First-principles data

With optB86b-vdW, we obtain for tin sesquioxide [No. 14] an exfoliation energy (E_exf) of 24.6 meV/Å². With r2SCAN+rVV10, we obtain for VFeTe2 [No. 53] an exfoliation energy (E_exf) of 21.3 meV/Å², an exfoliation energy of 69 meV atom⁻¹, a monolayer work function of 4.64 eV, a monolayer total magnetic moment of 0.99 μB per formula unit and a layer thickness z_max − z_min from atomic coordinates of 4.50 Å. Calculations on Ta4AgS8 [No. 6] with r2SCAN+rVV10 yield an exfoliation energy (E_exf) of 25.2 meV/Å², an exfoliation energy of 37 meV atom⁻¹, a monolayer DOS at EF of 0.37 per eV per atom, a vacuum level difference between the two sides of the monolayer of 0.07 eV and a layer thickness z_max − z_min from atomic coordinates of 10.30 Å. Calculations on InAuTe2 [No. 72] with r2SCAN+rVV10 yield an exfoliation energy (E_exf) of 21.3 meV/Å². With r2SCAN+rVV10, we obtain for Au2SnF8 [P-1] an exfoliation energy (E_exf) of 21.6 meV/Å², an exfoliation energy of 72 meV atom⁻¹ and a monolayer IP of 9.26 eV. Calculations on As3Se4 [No. 12] with r2SCAN+rVV10 yield an exfoliation energy (E_exf) of 19.8 meV/Å², an exfoliation energy of 37 meV atom⁻¹, a monolayer DOS at EF of 0.22 per eV per atom, a monolayer work function of 4.71 eV and a layer thickness z_max − z_min from atomic coordinates of 9.46 Å. Calculations on V2P4S13 [No. 2] with r2SCAN+rVV10 yield an exfoliation energy (E_exf) of 11.9 meV/Å², an exfoliation energy of 48 meV atom⁻¹, a monolayer IP of 5.81 eV and a monolayer electron affinity χ of 4.92 eV. Calculations on Hf2Te13 [No. 12] with r2SCAN+D4 yield an exfoliation energy (E_exf) of 14.3 meV/Å². With r2SCAN+rVV10, we obtain for PtNiTe2 [No. 160] an exfoliation energy (E_exf) of 39.3 meV/Å², an exfoliation energy of 128 meV atom⁻¹, a monolayer DOS at EF of 0.56 per eV per atom, a vacuum level difference between the two sides of the monolayer of 0.12 eV and a layer thickness z_max − z_min from atomic coordinates of 3.84 Å. Calculations on Cr8GaTe16 [No. 166] with r2SCAN+rVV10 yield an exfoliation energy (E_exf) of 27.9 meV/Å² and an exfoliation energy without dispersion correction of 10.8 meV/Å². Calculations on LiH5C3O4 [P21/c] with rev-vdW-DF2 yield an exfoliation energy (E_exf) of 10.43 meV/Å². With r2SCAN+rVV10, we obtain for SrSn2O3 [Pcca] an exfoliation energy (E_exf) of 9.2 meV/Å², an exfoliation energy of 22 meV atom⁻¹ and an exfoliation energy from a more stable stacking of 17.0 meV/Å².